Calculated properties

La2YInN (space group P4/mmm)
functional: r²SCAN
heat of formation: -1.1 eV atom⁻¹

YSc<sub>2</sub>AlN<sub>4</sub> (space group Pmmm, #47)
functional: SevenNet-0 (machine-learned potential)
heat of formation: -1.6 eV atom⁻¹

Mn<sub>3</sub>CrSe<sub>6</sub> (space group R3, #146)
functional: r²SCAN
heat of formation: -0.8 eV atom⁻¹

Zn<sub>7</sub>S<sub>3</sub>Te<sub>4</sub> (space group Imm2, #44)
functional: r2SCAN+rVV10
remark: doubtful: it includes the strain energy of another functional's geometry
heat of formation: -0.7 eV atom⁻¹